Mg3IrCu2In3 (space group P-62m) by r2SCAN meta-GGA -> heat of formation -0.2 eV/atom
Cr5B4 (space group P-4m2), no spin by r2SCAN meta-GGA -> heat of formation -0.3 eV/atom